compound  space group  functional  result
Zr3Se2SH3Cl3  Cm  MACE-MPA-0+D3(BJ) (machine-learned potential)  volume of the conventional unit cell 444.0 Å³; number of formula units Z 2
MgAgInSe3  Cm  DFT-PBEsol  volume of the unit cell (12 atoms) 323.4 Å³
Ca3CoGaO6  R-3c  DFT-r2SCAN  unit-cell volume (hexagonal axes, 66 atoms) 735.9 Å³
Li4PbSb2  R-3m  DFT-r2SCAN  unit cell volume (hexagonal axes, 21 atoms) 476.3 Å³
Ho3Ni2P6  I4/mmm  DFT-PBE  volume of the unit cell 402.2 Å³; number of formula units Z 2
V5Pb  Cmmm  PET-OMat-S (machine-learned potential)  unit-cell volume 181.6 Å³; number of formula units Z 2
Re4OsC  P-6m2  DFT-r2SCAN  unit cell volume (6 atoms) 78.06 Å³
SrPtAg4  P-6m2  TM  volume of the conventional unit cell 121.9 Å³; number of atoms in the cell 6